r²SCAN run on FePd7 (space group I4/mmm), (001) surface, ending in 2 Pd over 2 Pd and FePd finished: work function = 5.10 eV
r²SCAN+rVV10 run on NbTi5Te2 (space group P-4m2), (111)-oriented surface finished: work function = 3.64 eV
r²SCAN run on Chevrel-phase Mo3Se4, (01-12)-oriented surface, terminated by Se over Se and Mo finished: work function = 5.41 eV
r²SCAN run on LaScGe (space group I4/mmm), (001) surface finished: work function = 2.28 eV
r²SCAN run on Ti5Si2C3 (space group R-3m), (0001) surface, ending in Ti over C finished: work function = 4.72 eV
r²SCAN run on Rh7Tb3Si4 (space group C2/m), (112)-oriented surface finished: work function = 4.19 eV
r²SCAN run on Cu4BaGe2 (space group R-3m), (11-20)-oriented surface finished: work function = 3.43 eV
HSE12s run on Mo2NbS2Se4 (space group Cm), 2D sheet, 2-layer slab finished: work function = 5.87 eV
r²SCAN run on NbW9 (space group P2/m), (103) surface finished: work function = 4.78 eV
BEEF-vdW run on Pt5Al (space group C2/m), (100) surface, 5.7 Å film finished: work function = 5.56 eV
r²SCAN+D3(BJ) run on Al5V (space group P6_322), (10-10)-oriented surface, thickness t = 4.2 Å finished: work function = 4.13 eV
r²SCAN run on TcZr8 (space group C2/m), (100)-oriented surface finished: work function = 3.33 eV
GAM run on Sc5MgSe6 (space group C2/m), (010)-oriented surface, thickness t = 5.7 Å finished: work function = 3.03 eV
r²SCAN+rVV10 run on Pt2Rh (space group P-3m1), (0001)-oriented surface finished: work function = 5.67 eV
r²SCAN run on Bi2Mg6PN (space group Fm-3m), (110)-oriented surface, terminated by 2 Mg over Mg2Bi2PN finished: work function = 3.58 eV
r²SCAN+rVV10 run on In4Se3S2 (space group C2/m), (31-2) surface, ending in S over In4Se3 finished: work function = 4.40 eV
r²SCAN-L run on La3Mg4 (space group I4/mmm), (101)-oriented surface, thickness t = 10.3 Å finished: work function = 3.19 eV
r²SCAN run on iron mononitride (FeN) (space group F-43m), (111)-oriented surface, terminated by Fe over N finished: work function = 4.38 eV
r²SCAN run on TiNiGe (space group Pnma), (210) surface, no spin finished: work function = 4.58 eV
r²SCAN run on ZnPt3O4 (space group P-43n), (110) surface finished: work function = 5.66 eV
r²SCAN+D3(BJ)-ATM run on Ag2Cu7Al3 (space group Imm2), (010) surface, 5.5 Å film finished: work function = 4.44 eV
r²SCAN run on B20 nickel monosilicide, (001)-oriented surface, thickness t = 4.5 Å finished: work function = 4.80 eV [lab value: NiSi (Pnma): work function = 4.82 eV]
r²SCAN run on MnNb2 (space group P4_2/mnm), (110)-oriented surface finished: work function = 3.92 eV
r²SCAN run on AuPt2Ba (space group R-3m), (0001)-oriented surface finished: work function = 1.75 eV
r²SCAN+rVV10 run on Pd2Y3 (space group R-3), (10-10)-oriented surface finished: work function = 3.38 eV
HISS run on CuAuZr (space group P-6m2), (11-20)-oriented surface, thickness t = 8.9 Å finished: work function = 4.31 eV
r²SCAN run on Au3YCa2 (space group Cmmm), (130)-oriented surface, terminated by half a layer of Au over Au and Ca2Y finished: work function = 3.76 eV
r²SCAN run on InCu4Y (space group F-43m), (111)-oriented surface, terminated by In over Cu finished: work function = 4.67 eV
GGA-PBEsol run on TeSe (space group P2_12_12_1), (001)-oriented surface, thickness t = 11.0 Å (remark: doubtful) finished: work function = 4.79 eV
PBEsol+D3(BJ) run on Au (space group R-3m), (0001) surface, 21.4 Å film (remark: doubtful) finished: work function = 5.32 eV [lab value: Au (Fm-3m): work function = 5.1 eV (approximate value)]
r²SCAN run on Rh5B4 (space group P6_3/mmc), (10-10)-oriented surface, terminated by half a layer of Rh over Rh3B4 finished: work function = 4.63 eV
r²SCAN run on Mo3W2V2 (space group C2/m), (010)-oriented surface, terminated by Mo3W2V2 over Mo3W2V2 finished: work function = 4.69 eV